Calculated properties

According to SevenNet-0 (machine-learned potential), MnPd6In in P4/mmm has a volume of the unit cell of 127.4 Å³ and a number of formula units Z of 1.

At the r2SCAN level, BeF2 (beryllium fluoride) in P6_3/mmc shows a volume of the unit cell (18 atoms) of 334.6 Å³ and a volume per atom of 18.59 Å³.

At the PET-OMat-S (machine-learned potential) level, Nb3Pt2Ti3 in Pmm2 shows a volume of the unit cell (Z = 1) of 134.6 Å³.

At the LDA level, BiPSb2Sc4 in P-3m1 shows a volume of the unit cell (8 atoms) of 181.1 Å³ and a volume per atom of 22.64 Å³.

At the LDA level, Sc2Te in I4/mmm shows a volume of the unit cell of 254.7 Å³, a number of formula units Z of 4 and a volume per atom of 21.22 Å³.

At the r2SCAN+U+rVV10 level, Cl7CoFeHo in P6_3mc shows a volume of the unit cell (Z = 2) of 552.8 Å³.

At the HSE06 level, VCuAl in P4/nmm shows a volume of the unit cell (6 atoms) of 80.05 Å³.

According to r2SCAN+U, Cu2F6Fe in P2_1/c has a volume of the unit cell (18 atoms) of 209.9 Å³ and a volume per atom of 11.66 Å³.

According to r2SCAN+rVV10, STe3Ti2 in P-3m1 has a volume of the unit cell of 306.7 Å³, a number of formula units Z of 2 and a volume per atom of 25.56 Å³.

According to r2SCAN, CaCoGaSi in Cmcm has a volume of the unit cell of 274.7 Å³ and a number of atoms in the cell of 16.

According to r2SCAN, LaNiRhB2C in I-4m2 has a volume of the unit cell (Z = 2) of 147.5 Å³.

At the MACE-MPA-0 (machine-learned potential) level, NiV3Zr2 in R-3m shows a volume of the unit cell (hexagonal axes) of 289.2 Å³, a number of atoms in the cell of 18 and a volume per atom of 16.07 Å³.

According to r2SCAN+rVV10, SrLu2O4 (strontium lutetium oxide) in Pnma has a volume of the unit cell of 385.0 Å³, a number of atoms in the cell of 28 and a volume per atom of 13.75 Å³.

At the PBEsol level, Al4N6ScY in Pm shows a volume of the unit cell of 119.3 Å³, a number of formula units Z of 1 and a volume per atom of 9.941 Å³.

According to PBE, VRh3Co3As4 in P-6m2 has a volume of the unit cell of 155.1 Å³, a number of atoms in the cell of 11 and a volume per atom of 14.10 Å³.

According to MACE-MPA-0+D3(BJ) (machine-learned potential), post-perovskite MgGeO3 in Cmcm has a volume of the unit cell (20 atoms) of 184.0 Å³.

According to PBEsol, As3Nb3P2SbTa3 in C2 has a volume of the unit cell (Z = 2) of 411.7 Å³.

At the PBEsol level, AuLiTe in F-43m shows a volume of the unit cell of 262.7 Å³, a number of formula units Z of 4 and a volume per atom of 21.89 Å³.

According to PBEsol, AgRe2 in Fmmm has a volume of the unit cell of 186.0 Å³ and a number of atoms in the cell of 12.

According to r2SCAN+rVV10, LiN3Na2Sn3 in Cmc2_1 has a volume of the unit cell of 602.3 Å³, a number of formula units Z of 4 and a volume per atom of 16.73 Å³.

At the PBEsol+U level, greenockite (cadmium sulfide) shows a volume of the unit cell of 99.46 Å³ and a number of formula units Z of 2.

According to LDA, CGeSi4Sn2 in Cm has a volume of the unit cell of 319.6 Å³ and a number of atoms in the cell of 16.

At the PBEsol level, KO3Zr in C2/m shows a volume of the unit cell of 285.9 Å³, a number of formula units Z of 4 and a volume per atom of 14.29 Å³.

At the r2SCAN level, IrO6PtSr2 in P-3m1 shows a volume of the unit cell of 140.7 Å³ and a number of formula units Z of 1.

According to MACE-MPA-0 (machine-learned potential), CdHgS2 in P-4m2 has a volume of the unit cell of 106.8 Å³ and a number of formula units Z of 1.

At the r2SCAN level, LaMgZn2 in Cmcm shows a volume of the unit cell of 368.0 Å³, a number of formula units Z of 4 and a volume per atom of 23.00 Å³.

At the r2SCAN level, beta-silver metavanadate in Cm shows a volume of the unit cell (40 atoms) of 498.8 Å³ and a volume per atom of 12.47 Å³.

At the r2SCAN+SOC level, GePd5SiY2 in P4mm shows a volume of the unit cell (Z = 1) of 156.2 Å³.

According to r2SCAN+rVV10, MgSi2Te6Y in R3 has a volume of the unit cell (hexagonal axes) of 927.0 Å³ and a number of formula units Z of 3.

At the HISS+SOC level, Sn3SiO8 in Cmmm shows a volume of the unit cell of 255.1 Å³ and a number of atoms in the cell of 24.

At the r2SCAN+D3(BJ)-ATM level, In4Se4Sn in Pa-3 shows a volume of the unit cell of 2105 Å³ and a number of formula units Z of 8.

At the LDA level, Ge2S5SbV in P3m1 shows a volume of the unit cell (9 atoms) of 170.5 Å³.